Simulation summary

EuSe2 (I4/mcm, No. 140) | PBE0 (remark: in its own antiferromagnetic order) | magnetic moment per formula unit: 0.00 μB
SrNaP (P-62m, No. 189) | r²SCAN+rVV10 | magnetic moment per formula unit: 0.00 μB
SrNi (P63/mmc) | r²SCAN+rVV10 | magnetic moment per formula unit: 0.00 μB
Pb2CaO3 (Pnma, No. 62) | HSE06+D3 | magnetic moment per formula unit: 0.00 μB
V2Tl5Cl12 (P-1, No. 2) | r²SCAN+U+rVV10 | magnetic moment per formula unit: 0.00 μB
MgO2H2 (Pna21, No. 33) | r²SCAN+rVV10 | magnetic moment per formula unit: 0.00 μB
Zr2TiCrS8 (P-3m1) | MS0 (remark: another spin order may be lower) | magnetic moment per formula unit: 2.20 μB
PbGa24Si7C8N24 (Cm) | r²SCANh | magnetic moment per formula unit: 0.00 μB
FeIr2Rh2 (Cm) | BLYP (remark: not the ground state) | magnetic moment per formula unit: 3.38 μB
Ga3CdNb5 (P63/mcm, No. 193) | r²SCAN+rVV10 | magnetic moment per formula unit: 0.00 μB
Cr5Mn3W4Ge2Si2 (Fmm2, No. 42) | r²SCAN+rVV10 (remark: another spin order may be lower) | magnetic moment per formula unit: 10.81 μB
GdKPo2 (P63/mmc, No. 194) | SCAN+rVV10 (remark: another spin order may be lower) | magnetic moment per formula unit: 7.00 μB
Hf5Co4Ni (P4/mmm) | DFT-PBE (remark: another spin order may be lower) | magnetic moment per formula unit: 2.58 μB
SnAu2Sc2 (P4/mbm, No. 127) | DFT-r2SCAN | magnetic moment per formula unit: 0.00 μB
TaNiO4 (P2/c, No. 13) | DFT-r2SCAN (remark: the magnetic order is undecided) | magnetic moment per formula unit: 1.00 μB
ZnNiCo2N (P4/mmm, No. 123) | SCAN (remark: doubtful: the cells may be in different spin or electronic states, so their differences needn't come from the stated change) | magnetic moment per formula unit: 2.94 μB
AgCl2 (I41/amd, No. 141) | rev-vdW-DF2 | magnetic moment per formula unit: 0.00 μB
La2O2(SO4) (C2/c) | r²SCAN+D4 | magnetic moment per formula unit: 0.00 μB
AlNbMn (P63/mmc, No. 194) | TM (remark: another spin order may be lower) | magnetic moment per formula unit: 2.31 μB
Al2BaSi2O8 (C2/c, No. 15) | DFT-PBEsol | magnetic moment per formula unit: 0.00 μB
LiCo2Se4 (P-3m1) | DFT-PBE | magnetic moment per formula unit: 0.00 μB
DyCl3 (C2/m, No. 12) | r²SCAN+rVV10 (remark: 4f moments left out) | magnetic moment per formula unit: 0.00 μB
Co2N3 (P-3m1, No. 164) | DFT-r2SCAN (remark: another spin order may be lower) | magnetic moment per formula unit: 3.09 μB
CdSnAs2 (P2/m) | r²SCAN+rVV10 | magnetic moment per formula unit: 0.00 μB
AlMnCrV (F-43m, No. 216) | DFT-r2SCAN | magnetic moment per formula unit: 3.01 μB
MnP3O9 (Cc, No. 9) | r²SCAN+U (remark: the magnetic order is undecided) | magnetic moment per formula unit: 1.33 μB
SnTl2As2Se6 (P-3, No. 147) | r²SCAN+rVV10 | magnetic moment per formula unit: 0.00 μB
CoFeHf2 (P4/mmm, No. 123) | DFT (LDA) | magnetic moment per formula unit: 0.36 μB
Mn4Ba2AsP3 (P4mm, No. 99) | DFT-r2SCAN | magnetic moment per formula unit: 0.00 μB
Sn3Se (Pmm2, No. 25) | r²SCAN+rVV10 | magnetic moment per formula unit: 0.00 μB
AlTi3N4 (Pm-3m) | r²SCAN+rVV10 | magnetic moment per formula unit: 0.00 μB
MgZnAsI (R-3m) | DFT-r2SCAN | magnetic moment per formula unit: 0.00 μB